r2SCAN+rVV10 gives CsCuMnSe₃ in P2₁/m, monoclinic a Bader volume averaged over Cs sites of 36.2 Å^3, a Bader volume averaged over Cu sites of 13.2 Å^3, a Bader volume averaged over Mn sites of 10.7 Å^3 and a Bader volume averaged over Se sites of 30.2 Å^3. r2SCAN gives Pt5Cu6Au in Cmmm an atomic volume of 13.6 Å^3/atom. r2SCAN+rVV10 gives GaAlN₂ in Pna2₁, orthorhombic a calculated lowest direct bandgap of 3.59 eV. r2SCAN predicts that enargite-type Cu₃PSe₄ (remark: signs depend on the cell's orientation) has a piezo constant e15 of -0.06 C m⁻², a piezo constant e24 of -0.01 C m⁻², a piezo constant e31 of 0.04 C m⁻², a piezo constant e32 of 0.06 C m⁻² and a piezo constant e33 of -0.08 C m⁻². r2SCAN gives ZrRuRhZn in Pmmm an average interband ε₂ between 800 and 2500 nm of 27. r2SCAN gives CaCuGa in Imm2 an atomic volume of 19.4 Å^3/atom. r2SCAN predicts that MgZrF₆ in Fm-3m, cubic has a shear elastic modulus of 39.5 GPa, an elastic modulus of 102 GPa, a Poisson's coefficient ν of 0.29, a crystal density of 3.00 g/cm3, a B of 81.5 GPa and a universal elastic anisotropy (A_U) of 3.1. r2SCAN+rVV10 predicts that a film of Re(0001) [P6₃/mmc] on BaCu₂Se₂(001) [Pnma] (remark: this method failed a lab check: work of separation) has an interface separation energy of 2.65 J/m^2. r2SCAN gives double perovskite Sr₂TbRuO₆ a hole eff. mass (b direction) of 2.3 m0 and a m*_h,a of 2.8 m0. LDA predicts that CaLi4P2 in R-3m has a directionally averaged hole effective mass (harmonic mean) of 0.403 m0. vdW-DF-cx gives VMoO5 in P4/n a ΔH_f of -2.17 eV per atom. r2SCAN predicts that YRu₂RhB₂ in Cmmm, orthorhombic has an electron-phonon resistivity at 300 K of 32.9 μΩ cm. r2SCAN gives MgZr6Sb2 in P-62m a wavelength of the dip in R(λ) of 390 nm and a reflectance at the dip of 40 %. r2SCAN predicts that La2Sc4Ge3O2 in I4/mmm has a worst-axis ρ_0λ of 83.5 ×10⁻¹⁶ Ω m² and a spin polarisation of the current of 41 %. rVV10 predicts that Si₂S₃ in R-3m, rhombohedral (on the lattice of Ge2S3) has a lowest optical phonon frequency at Γ (imaginary shown as negative) of -87.15 cm⁻¹. r2SCAN+rVV10 gives NHS2O4F2 in P21 an energy separation between the two highest valence bands of 0.00 eV.